Task: estimate the r²SCAN result for ordered K0.75Rb0.25F [Cmmm].
Answer: unit cell volume (16 atoms) 315.3 Å³

Q: What does r²SCAN+rVV10 give for LiSi2P5 [C2/m]?
A: The volume of the unit cell (Z = 4) is 633.9 Å³ and the volume per atom is 19.81 Å³.

Task: estimate the GGA-PBE result for Bi4O3(PO4)2 [P1].
Answer: cell volume V (17 atoms) 260.3 Å³

Q: What does GGA-PBEsol give for Ni3AgAl4 [Cmmm]?
A: The cell volume is 203.5 Å³, the number of formula units Z is 2 and the volume per atom is 12.72 Å³.

Task: estimate the GGA-PBEsol result for Co3Cu2 [C2/m].
Answer: volume of the unit cell (10 atoms) 107.7 Å³

Task: estimate the HSE06+D3 result for NbTe16Se7O56 [Cm].
Answer: cell volume (Z = 2) 2411 Å³

Task: estimate the GGA-PBEsol result for AlB2-type TiB2 [P6/mmm].
Answer: conventional cell volume (Z = 1) 25.13 Å³

Task: estimate the PET-MAD-S 1.6 (machine-learned potential) result for Au2Ag7In3 [Amm2].
Answer: unit cell volume 453.5 Å³, number of formula units Z 2 and volume per atom 18.90 Å³